r2SCAN+rVV10 predicts that C12H9AgN4O3 [P-1] has a n(N 2p) per atom summed over filled states of 3.1, a normalized first moment of the occupied N 2p projected density of states about the VBM of -6.09 eV, a n(H 1s) per atom summed over filled states of 0.7 and a normalized first moment of the occupied H 1s projected density of states about the VBM of -6.73 eV. r2SCAN+rVV10 gives orthorhombic Zr$_2$IBr$_5$ [Amm2, #38] a closest Zr–Br contact distance of 2.68 Å and a closest Zr–I contact distance of 2.87 Å. r2SCAN gives monoclinic BiGdO$_4$ [C2/c, #15] (at 300 K) an intragrain lattice thermal conductivity along a for a grain size of 100 nm of 3.9 W m⁻¹ K⁻¹, a b-axis lattice thermal conductivity of a single 100 nm grain of 2.4 W m⁻¹ K⁻¹ and a κ$_L$ along c in a single 100 nm grain of 3.6 W m⁻¹ K⁻¹. r2SCAN with HSE06 band edges predicts that Pb on Zr's site in PbZrO3 [Pbam] has a charge-state transition level (0/2-) referenced to the VBM of 2.00 eV and a charge-state transition level (0/2-) under the CBM of 1.86 eV.